Within r²SCAN+rVV10, BaBiLi (space group P6_3/mmc) is found to have an ab-plane hole mass of 0.51 m_e and a m_h* along c of 0.22 m_e.